First-principles data

1. MgPt2In3 [Pmc21, orthorhombic]: r2SCAN states at the Fermi level per eV per atom of its element (Pt 5d) 0.16, states at the Fermi level per eV per atom of its element (In 5s) 0.061, states at the Fermi level per eV per atom of its element (In 5p) 0.25
2. V5RhGe2 [P-4m2, tetragonal]: r2SCAN states at the Fermi level per eV per atom of its element (V 3d) 1.01, states at the Fermi level per eV per atom of its element (Rh 4d) 0.47, states at the Fermi level per eV per atom of its element (Ge 4s) 0.011, states at the Fermi level per eV per atom of its element (Ge 4p) 0.10